First-principles data

Crystal & Symmetry & Functional & Result \\
\hline
HfZr2Ni3Ga3 & Amm2 & DFT (r2SCAN) & unit cell volume 277.0 Å³; number of formula units Z 2 \\
CdCo2S3 & Cc & DFT (r2SCAN) & cell volume V (Z = 4) 485.0 Å³; volume per atom 20.21 Å³ \\
InLiS2 & R-3m, no. 166 & MACE-MPA-0 (machine-learned potential) & volume of the unit cell (hexagonal axes, 12 atoms) 228.2 Å³ \\
La2CF & R-3m, no. 166 & PET-MAD-S 1.6 (machine-learned potential) & unit cell volume (hexagonal axes, Z = 3) 237.4 Å³ \\